We ran r²SCAN on FeCo3Sb4 in C2/m and found that its unit cell volume is 277.6 Å³ and its number of formula units Z is 2.